Calculations on BaCu2Sb2 [P4/nmm] with r²SCAN+rVV10 yield a solar absorptance of a flat surface of 49 %, a −Re(ε)/Im(ε) at a wavelength of 633 nm of 0.00, a reflectance at 633 nm of 34 %, a daylight transmittance at a film thickness of 10 nm of 34 %, a reflectance contrast between polarisations at 633 nm of 9 points and a median-to-maximum ratio of the plasma frequencies along the three principal axes of 1.
Calculations on Y2RuIn [P4/mmm] with r²SCAN yield a solar absorptance of a flat surface of 45 %, a −Re(ε)/Im(ε) at a wavelength of 633 nm of 0.00, a reflectance at 633 nm of 51 %, a daylight transmittance at a film thickness of 10 nm of 26 %, a reflectance contrast between polarisations at 633 nm of 6 points and a median-to-maximum ratio of the plasma frequencies along the three principal axes of 0.78.
Calculations on Pd5HgIn4 [R-3m] with r²SCAN yield a solar absorptance of a flat surface of 28 %, a −Re(ε)/Im(ε) at a wavelength of 800 nm of 5.66, a reflectance at 800 nm of 92 % and a daylight transmittance at a film thickness of 10 nm of 54 %.
Calculations on ZrRu3C [Pm-3m] with r²SCAN yield a solar absorptance of a flat surface of 49 %, a −Re(ε)/Im(ε) at a wavelength of 450 nm of 0.00, a reflectance at 450 nm of 56 % and a reflectance contrast between polarisations at 450 nm of 0 points.
With r²SCAN, we obtain for SrCaAu2 [Fm-3m] a solar absorptance of a flat surface of 34 %, a −Re(ε)/Im(ε) at a wavelength of 633 nm of 1.09, a reflectance at 633 nm of 60 %, a daylight transmittance at a film thickness of 10 nm of 66 %, a reflectance contrast between polarisations at 633 nm of 0 points and a median-to-maximum ratio of the plasma frequencies along the three principal axes of 1.
With r²SCAN+rVV10, we obtain for TaNbS [P4/nmm] a solar absorptance of a flat surface of 41 %, a −Re(ε)/Im(ε) at a wavelength of 633 nm of 0.19 and a reflectance at 633 nm of 57 %.
Calculations on SrCuGa [P-6m2] with r²SCAN yield a solar absorptance of a flat surface of 28 %, a −Re(ε)/Im(ε) at a wavelength of 555 nm of 1.95, a reflectance at 555 nm of 63 %, a daylight transmittance at a film thickness of 10 nm of 56 %, a reflectance contrast between polarisations at 555 nm of 66 points and a median-to-maximum ratio of the plasma frequencies along the three principal axes of 1.
With r²SCAN, we obtain for SrPd2 [P63/mmc] a solar absorptance of a flat surface of 46 %, a −Re(ε)/Im(ε) at a wavelength of 633 nm of 0.00, a reflectance at 633 nm of 52 %, a daylight transmittance at a film thickness of 10 nm of 26 %, a reflectance contrast between polarisations at 633 nm of 12 points and a median-to-maximum ratio of the plasma frequencies along the three principal axes of 1.
Calculations on Ni2AlSi3 [Pn-3m] with r²SCAN yield a solar absorptance of a flat surface of 46 %, a −Re(ε)/Im(ε) at a wavelength of 250 nm of 0.02, a reflectance at 250 nm of 47 % and a daylight transmittance at a film thickness of 10 nm of 30 %.
Calculations on LiZn2Ge [Fm-3m] with r²SCAN yield a solar absorptance of a flat surface of 25 %, a −Re(ε)/Im(ε) at a wavelength of 250 nm of 2.29, a reflectance at 250 nm of 78 % and a daylight transmittance at a film thickness of 10 nm of 9 %.
Calculations on GaAl [P4/mmm] with r²SCAN yield a solar absorptance of a flat surface of 7 %, a −Re(ε)/Im(ε) at a wavelength of 633 nm of 2.50, a reflectance at 633 nm of 92 %, a daylight transmittance at a film thickness of 10 nm of 7 %, a reflectance contrast between polarisations at 633 nm of 7 points and a median-to-maximum ratio of the plasma frequencies along the three principal axes of 1.
With r²SCAN, we obtain for BaAl4 [I4/mmm] a solar absorptance of a flat surface of 40 %, a −Re(ε)/Im(ε) at a wavelength of 300 nm of 1.05, a reflectance at 300 nm of 68 %, a daylight transmittance at a film thickness of 10 nm of 13 %, a reflectance contrast between polarisations at 300 nm of 5 points and a median-to-maximum ratio of the plasma frequencies along the three principal axes of 1.